Calculated properties

Compound; Symmetry; Theory; Result
Na2Fe2MoO5; P21; r2SCAN+U; net magnetic moment 0.00 μB/formula unit
Al7Cu2Ni3PtCo; #38; GGA-PBEsol; total magnetic moment 0.26 μB/formula unit
Ti3CrNa4S8; #160; r²SCAN; net magnetic moment 0.00 μB per formula unit
AgCl; #194; r2SCAN+rVV10; net moment 0.00 μB/formula unit